* Y2RuAlO6 (space group Fm-3m): DFT-PBE cell volume V (40 atoms) 445.3 Å³, volume per atom 11.13 Å³
* MgCdPd3Si (space group R3m): vdW-DF3-opt2 cell volume V (hexagonal axes, 18 atoms) 292.6 Å³